First-principles data

Crystal  Symmetry  Theory  Result
MgMnSe₂  R3̄m  r2SCAN meta-GGA  conduction-band effective mass parallel to the ab plane 0.35 m_0; electron effective mass along [001] 0.38 m_0
C₁₂H₁₂Cl₂N₂Zn  P2₁/m  r²SCAN+rVV10  electron effective mass along b 4.6 m_0; m_e* at 2° from c 36 m_0
CdScIO₆  P3̄1c  r2SCAN meta-GGA  conduction-band effective mass parallel to the ab plane 0.44 m_0; electron effective mass along [001] 0.50 m_0
CsIF2  P63/mmc  r2SCAN meta-GGA  conduction-band effective mass parallel to the ab plane 1.2 m_0; electron effective mass along [001] 0.69 m_0
Sr2Bi3V3O14  P-1  r2SCAN meta-GGA  effective mass m_n* for electrons 10° away from the a axis 2.0 m_0; m_e* at 15° from [111] 7.1 m_0; m_e* at 26° from [011̄] 12 m_0
BaFeO₄  Pnma  r²SCAN+U  electron effective mass along b 2.5 m_0; electron effective mass along a 28 m_0; electron effective mass along [001] 32 m_0
Tl2RhF6  P-3m1  r2SCAN meta-GGA  conduction-band effective mass parallel to the ab plane 39 m_0
Ca₈P₅H  I4̄  r2SCAN meta-GGA  conduction-band effective mass parallel to the ab plane 2.9 m_0; electron effective mass along [001] 2.0 m_0